[r²SCAN] Ba5Ga3Al2Sn (P-6m2): formation energy relative to the convex hull = 27 meV/atom, atomization energy per atom = 3.19 eV per atom, density of states at the Fermi level = 0.41 per eV per atom, γ_band = 10.8 mJ/(mol K²), crystal density = 4.94 g cm⁻³, E_form (SOC) = -0.536 eV per atom
[r²SCAN] tetragonal CrTiN (chromium titanium nitride) (P4/nmm): formation energy relative to the convex hull = 58 meV/atom, atomization energy per atom = 5.56 eV per atom, density of states at the Fermi level = 0.24 per eV per atom, γ_band = 1.68 mJ/(mol K²), crystal density = 5.87 g cm⁻³
[r²SCAN] monoclinic intermetallic Ti6Nb2Bi (P21/m): formation energy relative to the convex hull = 43 meV/atom, atomization energy per atom = 4.85 eV per atom, density of states at the Fermi level = 0.88 per eV per atom, γ_band = 18.72 mJ/(mol K²), crystal density = 6.87 g cm⁻³, E_form (SOC) = -0.025 eV per atom
[PBEsol+DMFT] NbSn3S8 (P2/m), sheet, 1 layer: Sommerfeld parameter γ = 5.30 mJ/(mol K²)
[PBEsol+DMFT] cubic intermetallic Mo3Co (Pm-3n): Sommerfeld parameter γ = 21.168 mJ/(mol K²)
[r²SCAN] orthorhombic intermetallic Ti3Pt5 (Ibam): formation energy relative to the convex hull = 0.0 meV/atom, atomization energy per atom = 6.33 eV per atom, density of states at the Fermi level = 0.57 per eV per atom, γ_band = 10.72 mJ/(mol K²), crystal density = 15.1 g cm⁻³, E_form (SOC) = -1.005 eV per atom
[r²SCAN] tetragonal SrAu2Si2 (strontium gold silicide) (I4/mmm): formation energy relative to the convex hull = 7 meV/atom, atomization energy per atom = 4.12 eV per atom, density of states at the Fermi level = 0.30 per eV per atom, γ_band = 3.50 mJ/(mol K²), crystal density = 9.00 g cm⁻³, E_form (SOC) = -0.538 eV per atom
[r²SCAN] hexagonal YPtP (yttrium platinum phosphide) (P-6m2): Cv(50 K) = 26.1 J/(mol K), Cv(100 K) = 48.6 J/(mol K), Cv(200 K) = 64.5 J/(mol K), Cv(298 K) = 69.6 J/(mol K), Cv(600 K) = 73.5 J/(mol K), Cv(1000 K) = 74.4 J/(mol K)
[PBEsol+DMFT] Ta5Cu (Cmmm): Sommerfeld parameter γ = 9.798 mJ/(mol K²)
[r²SCAN] tetragonal BaPt2As2 (barium platinum arsenide) (I4/mmm): formation energy relative to the convex hull = 79 meV/atom, atomization energy per atom = 4.66 eV per atom, density of states at the Fermi level = 0.44 per eV per atom, γ_band = 5.20 mJ/(mol K²), crystal density = 10.28 g cm⁻³, E_form (SOC) = -0.814 eV per atom
[r²SCAN+rVV10] orthorhombic BaMgSnSb2 (barium magnesium tin antimonide) (Cmc21): formation energy relative to the convex hull = 78 meV/atom, atomization energy per atom = 3.29 eV per atom, density of states at the Fermi level = 0.08 per eV per atom, γ_band = 1.00 mJ/(mol K²), crystal density = 5.30 g cm⁻³, E_form (SOC) = -0.672 eV per atom
[PBEsol+DMFT] SrFeRhAs2 (F222), F222 order: Sommerfeld parameter γ = 7.130 mJ/(mol K²)